Simulation summary

Within r2SCAN meta-GGA, trigonal RbMnIO6 in P312 is found to have an electron effective mass of 2.60 m_0.

Within r²SCAN+DMFT at 600 K with a fixed double counting, cubic Mn3SnH in Pm-3m is found to have a DMFT-calculated κel at 600 K of 6.22 W m-1 K-1.

monoclinic LaNi2Sb2 in C2/m was studied in r2SCAN meta-GGA, where its heat of formation equals -0.71 eV per atom.

Within PBEsol + SOC, orthorhombic YAu in Cmcm is found to have a λep of 0.34, a proportion of the total e-ph coupling strength λ carried by the three lowest-lying branches of 38 %, a superconducting Tc of 0.00 K, an anisotropic superconducting transition temperature of 0.00 K, an electronic specific heat coefficient γ including electron-phonon enhancement of 4.2 mJ/(K² mol of formula units) and a N(EF) for both spins of 0.67 per eV per atom.

Within r2SCAN meta-GGA, tetragonal La2NiAl10 in I4/mmm is found to have an interband ε2 at 0.5 eV of 65, an interband ε2 at 0.75 eV of 48, an interband ε2 at 1 eV of 37, an interband ε2 at 1.25 eV of 32, an interband ε2 at 1.5 eV of 35 and an interband ε2 at 2 eV of 28.

Within r2SCAN meta-GGA, tetragonal LiPaPt6 in P4/mmm is found to have a position of the reflectivity dip of 620 nm and a minimum reflectance of the dip of 51 %.

orthorhombic Cu2CdGeTe2Se2 in Fmm2 (at 300 K) was studied in r²SCAN+rVV10, where its cubic anharmonicity of the forces at classical thermal amplitudes as a percentage of the harmonic term equals 22, its four-phonon percentage of the total scattering rate of heat-carrying phonons equals 17 and its percentage contribution of tunneling to thermal conductivity equals 2.

Within r2SCAN meta-GGA, SrAgZnSn2 in I-4m2 is found to have a Vzz at the Sr nucleus of 1.44 ×10²¹ V/m², an EFG asymmetry parameter η at the Sr site of 0.00, an unsigned quadrupole coupling constant (QCC) of Sr of 10.6 MHz, a highest-frequency Sr NQR line of 1.77 MHz, a Vzz at the Ag nucleus of -4.16 ×10²¹ V/m² and an EFG asymmetry parameter η at the Ag site of 0.00.

Within r²SCAN+U, monoclinic Na4CuPoO6 in C2/c is found to have a mean atomic volume of 12.3 Å³/atom.

Within DD-RSH-CAM, the point defect W_{Zr} in t-zirconium oxide is found to have a (+1/+2) CTL above the VBM of 3.66 eV, a (+1/+2) CTL below the CBM of 3.00 eV, a (0/+1) CTL above the VBM of 4.11 eV, a (0/+1) CTL below the CBM of 2.55 eV, a (-3/0) CTL above the VBM of 5.73 eV and a (-3/0) CTL below the CBM of 0.92 eV.

N on Se's site in Cu2CdSiSe4 in Pmn21 (site 2a at 0 0.29 0.16, in the growth that favours it most) was studied in r²SCAN with HSE06 band edges (remark: further charges may be stable), where its defect formation energy at the valence band maximum (q = 0) equals 2.98 eV and its defect formation energy at the valence band maximum (q = -1) equals 3.37 eV.

ZrTaSb in I4/mmm was studied in r2SCAN meta-GGA, where its calculated band gap including spin-orbit coupling equals 0.00 eV.

Y2Mn4Ga3C3 in C2 was studied in r2SCAN meta-GGA, where its density of states at the Fermi level equals 0.33 per eV per atom.

the (111) tetragonal ordered Mg0.75Zn0.25O surface in P4/mmm (top layer half a plane of ZnO, then MgO, from the bulk band edges) was studied in r2SCAN meta-GGA, where its CBM depth below vacuum equals 1.43 eV.

Within r2SCAN meta-GGA, cubic Ca2MnTeO6 in Fm-3m (remark: not the ground state; doubtful) is found to have a harmonic mean of the directional hole effective masses of 0.774 m_0.

Within r2SCAN meta-GGA, Ruddlesden–Popper SrDy2Al2O7 is found to have an electron effective mass mn* (density of states) of 0.58 m_0, a 300 K effective density of conduction-band states NC of 1.1e+19 cm⁻³, a CB1–CB2 separation of 0.82 eV, a mh of 1.5 m_0, a density-of-states mass md* for holes of 3.1 m_0 and a VB effective density of states at 300 K of 1.4e+20 cm⁻³.